[r²SCAN] LaPd6In6 (Immm): ħω_p (intraband, unscreened) = 3.42 eV, minimum unscreened ħω_p over polarizations = 2.75 eV, lowest plasmon energy ħω_pl = 11.99 eV, plasmonic quality factor −ε_1/ε_2 at 633 nm = 0.20, fraction of incident sunlight absorbed by an opaque specimen = 37 %, visible light transmittance of a 10 nm film = 26 %